First-principles data

DFT-r2SCAN run on CsCl-type RhAl finished: density = 8.17 g/cm³, energy above competing phases = -177 meV/atom, cohesive energy = 5.68 eV/atom, states at Fermi level = 0.22 per eV per atom [measured: density = 8.1 g/cm³ (X-ray)]
r²SCAN+rVV10 run on LiTlBaMg(PO₄)₂(SO₄) (No. 147) finished: density = 4.64 g/cm³, energy above competing phases = 56 meV/atom, cohesive energy = 5.10 eV/atom
r²SCAN+rVV10 run on Pr₂Cd₃Sb₄ (No. 7) finished: density = 6.66 g/cm³, energy above competing phases = 15 meV/atom, states at Fermi level = 0.06 per eV per atom
r²SCAN+U run on CoRu₂O₆ (No. 65) finished: density = 6.33 g/cm³
DFT-r2SCAN run on Hf₄InSn (No. 65) (remark: elastically unstable) finished: density = 12.1 g/cm³
r²SCAN+U run on LiCoAsO4 (Pnma) finished: density = 4.45 g/cm³, energy above competing phases = 6 meV/atom
DFT-r2SCAN run on Hf₂TaW₃ (No. 194) finished: density = 16.21 g/cm³, energy above competing phases = 33 meV/atom, cohesive energy = 7.54 eV/atom, states at Fermi level = 0.64 per eV per atom
r²SCAN+U run on orthorhombic LaMnO₃ finished: density = 6.62 g/cm³ [measured: density = 6.89 g/cm³ (pseudocubic distorted perovskite, calculated from crystal structure)]
r²SCAN+rVV10 run on Bi₂ZnFeTe₅ (No. 2) finished: density = 6.85 g/cm³, energy above competing phases = 35 meV/atom, cohesive energy = 2.95 eV/atom
DFT-r2SCAN run on CaPt3Si2 (P6/mmm) finished: density = 11.11 g/cm³, mean distance to the nearest neighbour = 2.606 Å, lattice constant a = 5.579 Å, lattice constant c = 3.779 Å, mean distance from the Pt site to its 8 nearest neighbours = 2.636 Å
DFT-r2SCAN run on ordered Ta₀.₅Nb₀.₅N (No. 186) finished: density = 11.64 g/cm³, cohesive energy = 7.32 eV/atom, states at Fermi level = 0.097 per eV per atom
DFT-r2SCAN run on Sr₂Au₄In₂Ga (No. 139) finished: density = 9.64 g/cm³
DFT-PBEsol run on K₂CaGe₂S₄ (No. 12) finished: density = 2.998 g/cm³, mean distance to the nearest neighbour = 2.577 Å, lattice constant a = 16.06 Å, lattice constant b = 3.799 Å, lattice constant c = 8.021 Å, β of the conventional cell = 117.5 °
DFT-PBEsol run on VCoAu (No. 129) finished: density = 12.73 g/cm³, energy above competing phases = 73 meV/atom, states at Fermi level = 0.78 per eV per atom
DFT-r2SCAN run on amorphous Co87Zr13 (remark: a learned potential made the glass) finished: density = 8.505 g/cm³, formation energy = -0.005 eV/atom
r²SCAN+rVV10 run on Hf₂Si₃Bi₂ (No. 63) finished: density = 9.47 g/cm³, energy above competing phases = 149 meV/atom, cohesive energy = 5.06 eV/atom, states at Fermi level = 0.37 per eV per atom